Q: What does r2SCAN+U give for V4HO5 (space group P2/c, #13)?
A: The formation energy is -2.06 eV/atom.

Task: estimate the GGA-PBEsol result for In2AsSb (space group P-4m2, #115).
Answer: density of states within about 0.2 eV of the Fermi level 0.408 states/eV per atom

Q: What does HSE give for NaCuGe4Te5 (space group I-4, #82)?
A: The calculated least direct gap is 1.28 eV.

Task: estimate the LDA result for YGa2 (space group P6/mmm, #191) (ε_biax = -1.5% in the (11-20) plane) (remark: doubtful: the average over energy may be far from the value at the Fermi level itself, and can even change the other way).
Answer: density of states within about 0.2 eV of the Fermi level 0.417 states/eV per atom